Computed values

* monoclinic ordered Zn0.5Hg0.5S0.75Se0.25 (Pm, #6): SevenNet-l3i5 (machine-learned potential) volume of the conventional unit cell (8 atoms) 193.5 Å³
* orthorhombic MnCoPtNi (Pmmm, #47): MACE-MPA-0 (machine-learned potential) volume of the conventional unit cell (Z = 1) 51.43 Å³
* HfCrGa2 (Pnma): r2SCAN volume of the conventional unit cell 786.2 Å³, number of formula units Z 12
* RhCoP (F-43m): HSE12s volume of the conventional unit cell 147.3 Å³, number of atoms in the cell 12